Computed values

When Zr5TaRh6 (C2/m) is calculated with DFT (r2SCAN), the elastic modulus c46 is 4.0 GPa.

We ran phonons alone in r²SCAN, at 300 K on CrB-type VB and found that its electron MFP at 300 K (r²SCAN, incl. SOC correction if any) is 14.7 nm and its phonon-limited electrical resistivity at 300 K (r2SCAN, including any spin-orbit correction) is 10.10 μΩ-cm.

We ran HSE06 with spin–orbit coupling on Bi3InSe6 (No. 160) and found that its a-axis electrical conductivity per relaxation time σ/τ of the undoped material at 300 K is 0.0031 ×10¹⁸ per Ω m s, its a-axis electrical conductivity per relaxation time σ/τ of the undoped material at 600 K is 0.15 ×10¹⁸ per Ω m s and its a-axis electrical conductivity per relaxation time σ/τ of the undoped material at 900 K is 0.74 ×10¹⁸ per Ω m s.

When CsFeCl4 (No. 62) is calculated with r²SCAN+U+rVV10, the total magnetic moment per atom is 0.00 μ_B/atom.

When LaAu2ZnGe (I-4m2) is calculated with PBEsol+D3, the cell volume per atom is 20.1 Å3/atom.

We ran DFT (r2SCAN) on ScNi4Ir (No. 216) and found that its average QTAIM atomic volume of Sc is 9.4 Å³, its average QTAIM atomic volume of Ni is 11.4 Å³ and its average QTAIM atomic volume of Ir is 19.7 Å³.

We ran DFT (r2SCAN) on K7Ta(SO4)6 (No. 148) and found that its cohesive energy including spin-orbit coupling is 4.60 eV per atom.

When Li3Cu3Ta2Te8 (No. 160) is calculated with DFT (r2SCAN), the elastic shear modulus is 11 GPa and the tensile modulus is 27 GPa.

We ran HSE06 with spin–orbit coupling on valence-band holes in Ag2Al2Te3S (No. 5) and found that its largest ratio of power factor to scattering time at 300 K with a thermopower of at least 100 μV/K in magnitude is 4.4 ×10¹⁰ W/(m K² s).

We ran DFT (r2SCAN) on Mg2InSn3 (Cmmm) and found that its mass density is 5.84 g cm⁻³, its decomposition energy ΔE_d (compound minus competing phases) is 128 meV/atom, its cohesive energy E_c is 2.60 eV per atom and its Fermi-level density of states is 0.41 per eV per atom.

When a vacancy on the cadmium sublattice in CdBeS2 (No. 122) is calculated with r²SCAN with HSE06 band edges (remark: further charges may be stable), the ZPL position for electron capture by a center of charge -1 is 2.11 eV, the lattice relaxation energy for electron capture by the -1 charge state is 0.50 eV, the average vibrational quantum for electron capture by a centre of charge -1 is 46 meV, the Huang–Rhys factor S (lower bound, electron capture, q = -1) is 11.0, the classical electron capture barrier ΔE_b (initial charge -1) is 1.29 eV and the peak emission energy E_em for electron capture at charge -1 (if radiative) is 1.61 eV.

When LiAlMo2O8 (No. 2) is calculated with DFT (r2SCAN), the fixed-lattice dE_CBM/dT at 300 K is -0.63 meV/K, the zero-point renormalization of the conduction band minimum at fixed lattice parameters is -462 meV and the CB edge energy shift ΔE_c at 300 K excluding lattice expansion is -584 meV.

When a vacancy on the germanium sublattice in Ag2MgGeO4 (No. 82) is calculated with r²SCAN with HSE06 band edges (remark: further charges may be stable), the lattice relaxation energy for electron capture by the +1 charge state is 0.45 eV, the average vibrational quantum for electron capture by a centre of charge +1 is 29 meV and the luminescence band width at 300 K for capture of an electron by the defect with charge +1 is 0.38 eV.

We ran r²SCAN with HSE06 band edges on the NbRh–6H-SiC(000-1) interface (remark: this method failed its lab check) and found that its n-type Schottky barrier is 1.02 eV and its p-type Schottky barrier is 1.89 eV.

We ran DFT (r2SCAN) on ScTi5Ga3 (No. 193) and found that its Ga 4p orbital occupancy per atom is 2.7 and its centroid of the occupied Ga 4p PDOS (E_F = 0) is -2.38 eV.

When Ba3LaIr2O9 (No. 15) is calculated with DFT (r2SCAN), the saturation magnetization is 0.049 T and the spin polarisation at the Fermi level is -69 %.